Calculated properties

r²SCAN+rVV10 run on NaIn5Br6 (space group C2/m) finished: In 5s orbital occupancy per atom = 1.8, occupied In 5s band centre relative to the VBM = -3.25 eV, In 5p orbital occupancy per atom = 1.0, Br 4p orbital occupancy per atom = 5.4, occupied Br 4p band centre relative to the VBM = -3.09 eV
r2SCAN run on Sr2Mg2In3 (space group Cmcm, orthorhombic) finished: In 5s orbital occupancy per atom = 1.4, band center ε_5s − EF of occupied In states = -5.41 eV, In 5p orbital occupancy per atom = 3.1, band center ε_5p − EF of occupied In states = -1.52 eV
r2SCAN run on RbIrPbH6 (space group P3m1) finished: Pb 6p orbital occupancy per atom = 1.7, occupied Pb 6p band centre relative to the VBM = -2.88 eV, H 1s orbital occupancy per atom = 1.2, occupied H 1s band centre relative to the VBM = -3.19 eV
r2SCAN run on Sr2InRhO5 (space group Cmc21, orthorhombic) finished: O 2p orbital occupancy per atom = 5.1, occupied O 2p band centre relative to the VBM = -3.15 eV
r2SCAN run on PdIrVS4 (space group Imma, orthorhombic) finished: S 3p orbital occupancy per atom = 4.5, band center ε_3p − EF of occupied S states = -4.26 eV
r2SCAN run on Y2Al3Si2 (space group C2/m, monoclinic) finished: Y 4d orbital occupancy per atom = 2.4, band center ε_4d − EF of occupied Y states = -2.43 eV, Al 3p orbital occupancy per atom = 2.0, band center ε_3p − EF of occupied Al states = -3.65 eV, Si 3p orbital occupancy per atom = 2.9, band center ε_3p − EF of occupied Si states = -3.55 eV
r²SCAN+rVV10 run on Sr2InNpS6 (space group P21/c) finished: S 3p orbital occupancy per atom = 4.8, occupied S 3p band centre relative to the VBM = -1.99 eV
r2SCAN run on YCoAs2 (space group P4/nmm, tetragonal) finished: Y 4d orbital occupancy per atom = 2.2, Co 3d orbital occupancy per atom = 8.0, band center ε_3d − EF of occupied Co states = -1.86 eV, As 4s orbital occupancy per atom = 1.6, band center ε_4s − EF of occupied As states = -11.51 eV, As 4p orbital occupancy per atom = 3.6